{"compound": "SiH", "space_group": "P-3m1, trigonal", "method": "r2SCAN+rVV10", "volumetric mass density [g/cm^3]": 1.49, "E_compound − E_competing phases [meV/atom]": 49, "E_coh [eV/atom]": 3.53}
{"compound": "zinc-blende GaAs", "system": "(O_As–In_Ga) defect complex", "method": "hybrid DFT (HSE06)", "binding energy of the complex (energy cost of separating the pair) for (In_Ga–O_As)[+] formed from In_Ga[0] + O_As[+] [eV]": 0.30}
{"compound": "Sc2Pd9Ag", "space_group": "P4/mmm, tetragonal", "method": "DFT (r2SCAN)", "rigidity modulus [GPa]": 51.5, "Young's modulus (Y) [GPa]": 139, "transverse contraction ratio": 0.35, "volumetric mass density [g/cm^3]": 10.2, "incompressibility K [GPa]": 158, "universal elastic anisotropy index": 1.5}
{"compound": "Tl2ScSnSe4", "space_group": "P2/m, monoclinic", "method": "r2SCAN+rVV10", "E_f [eV/atom]": -0.95}
{"compound": "melt-quenched amorphous Si0.57Sr0.35Al0.08O0.873N0.491", "method": "r2SCAN+rVV10", "remark": "a learned potential made the glass", "harmonic phonon specific heat at 500 K [kJ/(kg K)]": 0.699, "harmonic phonon specific heat at 600 K [kJ/(kg K)]": 0.736}
{"compound": "Pd8In2Se", "space_group": "Immm", "method": "hybrid DFT (HSE06)", "bandgap calculated with spin–orbit coupling (SOC) [eV]": 0.00}
{"compound": "C15H17AgN2O2S", "space_group": "P-1, triclinic", "method": "r2SCAN+rVV10", "first-neighbor distance r(C–H) [Å]": 1.08, "first-neighbor distance r(C–N) [Å]": 1.34, "nearest-neighbour C–C distance [Å]": 1.38, "first-neighbor distance r(O–S) [Å]": 1.45, "first-neighbor distance r(Ag–N) [Å]": 2.10}
{"compound": "Li3CdTl2", "space_group": "P4/mmm", "method": "the bands' velocities (r2SCAN, with PBEsol's spin-orbit correction)", "r²SCAN intraband plasma frequency with spin-orbit coupling correction, if any [eV]": 6.97}
{"compound": "Ca2BiI", "space_group": "R-3m, rhombohedral", "system": "P2/m-ordered, unlike-pair fraction 50%", "method": "DFT (r2SCAN)", "relative energy vs. R-3m ordering [meV/atom]": -0.019}
{"compound": "MgRhPdAl", "space_group": "F-43m, cubic", "method": "DFT (r2SCAN)", "avg. Bader vol. (Mg) [Å3]": 4.9, "avg. Bader vol. (Rh) [Å3]": 23.2, "avg. Bader vol. (Pd) [Å3]": 21.8, "avg. Bader vol. (Al) [Å3]": 7.0}
{"compound": "NpSi2", "space_group": "C2/c, monoclinic", "system": "neutral point defect Si_i, 24-atom cell, Si-rich growth conditions", "method": "DFT (PBEsol)", "E_form [eV]": 2.37}
{"compound": "SrLaFeRuO6", "space_group": "Pc", "method": "r2SCAN+U", "magnitude of e²qQ/h at the Ru site [MHz]": 137, "position of the highest-frequency peak in the ruthenium NQR spectrum [MHz]": 40.9}
{"compound": "Mn3Ir4Al", "space_group": "Pmmm", "method": "DFT (r2SCAN)", "remark": "metallic, and in good metals electrons carry most of the heat", "Pugh ratio (K/G)": 1.95, "longitudinal sound velocity [km s⁻¹]": 5.24, "shear sound velocity [km s⁻¹]": 2.89, "average elastic wave velocity v_m [km s⁻¹]": 3.22, "Debye temperature θ_D [K]": 400, "glass limit of κ_lat [W/m·K]": 1.1}
{"compound": "Ta2V3Ge", "space_group": "P63/mmc, hexagonal", "method": "DFT (r2SCAN)", "bulk modulus K [GPa]": 199}
{"compound": "Sc3Ni8Pt", "space_group": "R3m, rhombohedral", "method": "r2SCAN + SOC", "orbital moment μ_L of Pt for spins parallel to the c axis [Bohr magnetons]": 0.032, "platinum orbital moment m_orb for S ∥ a [Bohr magnetons]": 0.035}
{"compound": "Cu2CdSnTe3Se", "space_group": "Cm", "method": "GW (G₀W₀@HSE06)", "spectral weight of the quasiparticle peak at the CBM": 0.77}
{"compound": "Ba4Mg2AgAuSn4", "space_group": "Imm2, orthorhombic", "method": "HSE12s", "electronic density of states near the Fermi level (within about 0.4 eV) [states/eV per atom]": 0.703}
{"compound": "BaPd(SO4)2", "space_group": "C2/m, monoclinic", "system": "point defect F_O, most favourable growth environment for this defect, position 4i, (x, y, z) = (0.36, 0, 0.03)", "method": "r2SCAN with HSE06 band edges", "formation energy ΔE_f with the Fermi level at the center of the bandgap [eV]": 0.90}
{"compound": "NaLi6IrO6", "space_group": "C2/m, monoclinic", "method": "hybrid DFT (HSE06)", "computed lowest direct bandgap [eV]": 1.74}
{"compound": "Sr5Sn2P6", "space_group": "Pbam, orthorhombic", "method": "HSE06 + SOC", "S (undoped, 600 K) [μV K⁻¹]": -304, "S (undoped, 900 K) [μV K⁻¹]": -248}
{"compound": "GaZr4S8", "space_group": "F-43m", "method": "DFT (r2SCAN)", "interband imaginary permittivity ε″ at 0.5 eV": 25, "interband imaginary permittivity ε″ at 0.75 eV": 11, "interband imaginary permittivity ε″ at 1 eV": 7.0, "interband imaginary permittivity ε″ at 1.25 eV": 2.6, "interband imaginary permittivity ε″ at 1.5 eV": 1.2, "interband imaginary permittivity ε″ at 2 eV": 0.72}
{"compound": "TiSi2 on Si(111), with segregated Ir", "method": "r2SCAN with HSE06 band edges", "remark": "this method failed its lab check", "n-type SBH [eV]": 0.54, "p-type SBH [eV]": 0.58}
{"compound": "CoNiAl2", "space_group": "Fm-3m, cubic", "method": "GAM", "electronic density of states near the Fermi level (within about 0.2 eV) [states/eV per atom]": 0.536, "spin polarisation in the vicinity of the Fermi level [%]": -22.17, "polycrystalline shear modulus in the Voigt-Reuss-Hill approximation [GPa]": 97.51, "Young's modulus E in the Hill approximation [GPa]": 240.7, "elastic stiffness coefficient c11 [GPa]": 221.7, "elastic stiffness coefficient c12 [GPa]": 115.6}
{"compound": "Rb3AsSe4", "space_group": "Pnma, orthorhombic", "system": "temperature: 300 K", "method": "r2SCAN+rVV10", "κ_ph ∥ a [W/m·K]": 0.36, "b-direction phonon thermal conductivity k_ph [W/m·K]": 0.42, "lattice part of the thermal conductivity along c [W/m·K]": 0.32}